r2SCAN meta-GGA run on Ga₂S₄Sb in I4/m, no. 87 finished: cell volume = 334.5 Å³, number of atoms in the cell = 14
PBEsol+D3 run on AlInMgTe₄ in I-4, no. 82 finished: cell volume (Z = 2) = 444.0 Å³, volume per atom = 31.72 Å³
r2SCAN meta-GGA run on CoIn₄ in Ibam, no. 72 finished: cell volume (Z = 4) = 447.4 Å³
DFT-LDA run on ReS₃SeW in P3m1, no. 156 finished: cell volume = 104.1 Å³, number of atoms in the cell = 6
DFT-LDA run on PtSe₄Te in C2/m, no. 12 finished: cell volume = 272.5 Å³, number of atoms in the cell = 12
HSE03 run on NiAs-type STi finished: cell volume = 57.82 Å³, number of atoms in the cell = 4
r2SCAN meta-GGA run on CoSc₆Te₂ in P-62m, no. 189 finished: cell volume = 195.5 Å³, number of atoms in the cell = 9
r2SCAN meta-GGA run on ordered AgAlS₀.₅Se₁.₅ in C2, no. 5 finished: cell volume = 377.9 Å³, number of atoms in the cell = 16, volume per atom = 23.62 Å³
HSE06 hybrid DFT run on HfPd8 in I4/mmm finished: cell volume (18 atoms) = 276.7 Å³
r2SCAN+rVV10 run on AgK₃Te₅ in Amm2, no. 38 finished: cell volume (Z = 2) = 651.4 Å³, volume per atom = 36.19 Å³
CHGNet 0.3.0 (machine-learned potential) run on AsC₂SnTa₄ in P-6m2, no. 187 finished: cell volume = 121.6 Å³, number of formula units Z = 1, volume per atom = 15.20 Å³
r2SCAN+rVV10 run on AgAuO₂Pb in C2/c, no. 15 finished: cell volume = 342.4 Å³, number of atoms in the cell = 20, volume per atom = 17.12 Å³
r2SCAN+rVV10 run on Cs2Pb2O3 in R-3m finished: cell volume (hexagonal axes, 21 atoms) = 553.7 Å³
DFT-LDA run on CZr₂ in P-3m1, no. 164 finished: cell volume (Z = 1) = 49.55 Å³
r2SCAN meta-GGA run on Y7InS5 in Cmcm finished: cell volume (52 atoms) = 1206 Å³
SCAN run on AuRuTi₄ in P4/mmm, no. 123 finished: cell volume (Z = 1) = 95.60 Å³